DFT results

PBEsol run on tetragonal Ba2ZnIn (I4/mmm) finished: cell volume (8 atoms) = 274.9 Å³
PBEsol run on rhombohedral ordered Sc0.5In0.5N (R-3m) finished: unit cell volume (hexagonal axes, 12 atoms) = 141.8 Å³
r2SCAN run on orthorhombic MgCuAl2 (Cmcm) finished: cell volume (Z = 4) = 259.4 Å³
LDA run on triclinic HgGaI4 (P-1) finished: cell volume = 412.8 Å³, number of atoms in the cell = 12, volume per atom = 34.40 Å³
r²SCAN+rVV10 run on tetragonal Tl2HgSnTe4 (I-42m) finished: conventional cell volume = 523.4 Å³, number of formula units Z = 2, volume per atom = 32.71 Å³
PBE run on monoclinic FeGeO3 (iron metagermanate) (C2/c) finished: volume of the conventional unit cell = 488.9 Å³, number of formula units Z = 8
PET-OMat-S (machine-learned potential) run on CuZrP2 (P4/nmm) finished: unit-cell volume (Z = 2) = 120.3 Å³
rMS-RPBEl run on orthorhombic K2Ag2TiSe4 (C222) finished: volume of the conventional unit cell (Z = 2) = 534.7 Å³, volume per atom = 29.71 Å³